CaAg (Pnma) by r2SCAN → field gradient Vzz (Ca) -1.18 ×10²¹ V/m², field gradient's asymmetry (Ca) 0.91, quadrupole coupling size (Ca) 1.17 MHz, highest NQR line (Ca) 0.228 MHz, field gradient Vzz (Ag) 4.77 ×10²¹ V/m², field gradient's asymmetry (Ag) 0.82
SnTa (P213, cubic) by r2SCAN → field gradient Vzz (Ta) 0.86 ×10²¹ V/m², field gradient's asymmetry (Ta) 0.00, quadrupole coupling size (Ta) 66.2 MHz, highest NQR line (Ta) 14.2 MHz, field gradient Vzz (Sn) -11.9 ×10²¹ V/m², field gradient's asymmetry (Sn) 0.00
Pb2Cu7As6O24 (P-1, triclinic) by r²SCAN+U → field gradient Vzz (Pb) -6.15 ×10²¹ V/m², field gradient's asymmetry (Pb) 0.06